DFT results

Formula; Space group; Case; Theory; Maximum atomic displacement in the host lattice [Å]
CdZnGeO4; #8; neutral F interstitial (F(i)), 28-atom host supercell; r2SCAN; 0.190
intermetallic PtAu3; #25; neutral C interstitial (C(i)), 32-atom host supercell; r2SCAN; 0.164
strontium nickel phosphide (SrNi6P2); #123; neutral interstitial Ni (Ni(i)), 36-atom host supercell; r2SCAN; 0.255
Ge8S3Se5; P1; neutral Ge interstitial, 32-atom cell; r2SCAN+rVV10; 0.827
intermetallic Ca2ZnGa4Al3; #115; neutral interstitial Ga (Ga(i)), 30-atom host supercell; r2SCAN; 1.127
Ti2ZnAl; P4/mmm; neutral C interstitial, 32-atom cell; r2SCAN; 0.066